Computed values

- GeV<sub>2</sub>S<sub>7</sub> (P1): r2SCAN+rVV10 unit-cell volume 444.4 Å³, number of formula units Z 2
- Sc<sub>4</sub>As<sub>2</sub>SbSe (P2/m): GGA-PBEsol unit-cell volume (Z = 1) 167.3 Å³, volume per atom 20.92 Å³
- MgPt (P2<sub>1</sub>3): r2SCAN meta-GGA unit-cell volume (Z = 4) 128.6 Å³
- AlB<sub>5</sub>P<sub>6</sub> (Amm2): PBE+D3(BJ) unit-cell volume (24 atoms) 392.0 Å³, volume per atom 16.33 Å³
- LiMn<sub>2</sub>As<sub>2</sub> (I4/mmm): r2SCAN meta-GGA unit-cell volume 187.3 Å³, number of formula units Z 2
- rubidium hexafluorobromate (RbBrF<sub>6</sub>) (R-3): vdW-DF-C09 unit-cell volume (hexagonal axes) 367.4 Å³, number of atoms in the cell 24
- Ti2GaN (R-3m): HSE06 hybrid DFT unit-cell volume (hexagonal axes, Z = 3) 153.5 Å³, volume per atom 12.79 Å³
- La3IrGe2 (Pnma): r2SCAN meta-GGA unit-cell volume 642.2 Å³, number of formula units Z 4
- Pb<sub>2</sub>HfZrO<sub>6</sub> (R3m): GGA-PBEsol unit-cell volume (hexagonal axes) 430.7 Å³, number of formula units Z 3
- Cd2Sn2Sb3P (C2): PET-MAD-S 1.6 (machine-learned potential) unit-cell volume 516.3 Å³, number of formula units Z 2
- COSe (R3m): rVV10 unit-cell volume (hexagonal axes, 9 atoms) 200.4 Å³
- HfZrMnRh (F-43m): r2SCAN meta-GGA unit-cell volume 265.6 Å³, number of atoms in the cell 16
- CaYON (P4/mmm): r2SCAN meta-GGA unit-cell volume (4 atoms) 57.08 Å³
- Mg<sub>2</sub>HgSn<sub>2</sub>S<sub>5</sub> (I4/mmm): PET-OMat-S (machine-learned potential) unit-cell volume 436.2 Å³, number of formula units Z 2
- Pt<sub>8</sub>Ag (I4/mmm): GFN1-xTB (tight binding) unit-cell volume 310.4 Å³, number of atoms in the cell 18, volume per atom 17.24 Å³
- LuNiSn (Pnma): r2SCAN meta-GGA unit-cell volume 230.3 Å³, number of atoms in the cell 12
- GaN (P42/mnm): GGA-PBEsol unit-cell volume 95.15 Å³, number of formula units Z 4
- Mg<sub>5</sub>Zn<sub>2</sub>Se<sub>3</sub>Te<sub>4</sub> (R3m): PET-OMAD-S (machine-learned potential) unit-cell volume (hexagonal axes, Z = 3) 1204 Å³, volume per atom 28.68 Å³
- sodium hexafluoroiridate(IV) (Na<sub>2</sub>IrF<sub>6</sub>) (P-31m): r2SCAN meta-GGA unit-cell volume (Z = 1) 118.8 Å³
- Os2MnSi (Fm-3m): r2SCAN meta-GGA unit-cell volume 206.7 Å³, number of formula units Z 4
- InAgZn (P-6m2): LAK unit-cell volume 63.58 Å³, number of atoms in the cell 3
- WTi2SiC4 (P3m1): TM unit-cell volume (8 atoms) 98.16 Å³, volume per atom 12.27 Å³
- tetragonal BiCoO3 (P4mm): r2SCAN meta-GGA unit-cell volume 65.55 Å³, number of formula units Z 1, volume per atom 13.11 Å³
- HgCd<sub>3</sub>STe<sub>3</sub> (R3m): PET-OMAD-S+D3(BJ) (machine-learned potential) unit-cell volume (hexagonal axes, 24 atoms) 735.7 Å³, volume per atom 30.65 Å³
- Rh<sub>2</sub>CoSn (I4/mmm): r2SCAN meta-GGA unit-cell volume (Z = 2) 117.6 Å³
- aluminum antimonide (AlSb) (F-43m): GGA-PBEsol unit-cell volume (Z = 4) 241.3 Å³, volume per atom 30.17 Å³
- Nb<sub>2</sub>PdPt<sub>6</sub> (C2/m): r2SCAN meta-GGA unit-cell volume (Z = 2) 281.0 Å³, volume per atom 15.61 Å³
- La<sub>2</sub>YIn<sub>3</sub>Se<sub>4</sub>S<sub>2</sub> (P-1): r2SCAN meta-GGA unit-cell volume (Z = 1) 358.3 Å³
- ScIrPtZn (F-43m): r2SCAN meta-GGA unit-cell volume 246.0 Å³, number of formula units Z 4
- Ti<sub>2</sub>TaNb<sub>3</sub>Mo<sub>10</sub> (Pmmm): MACE-MPA-0 (machine-learned potential) unit-cell volume 262.2 Å³, number of formula units Z 1
- Mg<sub>4</sub>ZnTe<sub>5</sub> (R3m): vdW-DF2 unit-cell volume (hexagonal axes) 1053 Å³, number of formula units Z 3
- CoPtNi2Si4 (P21/m): GFN1-xTB (tight binding) (remark: doubtful: it relaxed to a cell whose proportions differ from the given one's by over 8%) unit-cell volume (Z = 2) 223.4 Å³